DFT results

With GFN1-xTB (tight binding), we obtain for W3SnS3Se5 in P3m1 (remark: doubtful: it relaxed to a cell whose proportions differ from the given one's by over 8%) a unit cell volume of 218.2 Å³ and a number of atoms in the cell of 12.
With PET-MAD-S 1.6 (machine-learned potential), we obtain for AgAlS2 in R3m a cell volume (hexagonal axes, Z = 3) of 221.4 Å³ and a volume per atom of 18.45 Å³.